Calculated properties

(NH4)2SrFe(CN)6 in P21/c, holes
functional: HSE06 with spin–orbit coupling
remark: The holes are so heavy that they may hop rather than move in bands, which the calculation assumes
900 K Seebeck coefficient when doped to 1e+18 carriers per cubic centimeter: 843 uV/K
900 K Seebeck coefficient when doped to 1e+19 carriers per cubic centimeter: 644 uV/K
900 K Seebeck coefficient when doped to 1e+20 carriers per cubic centimeter: 446 uV/K
900 K Seebeck coefficient when doped to 1e+21 carriers per cubic centimeter: 247 uV/K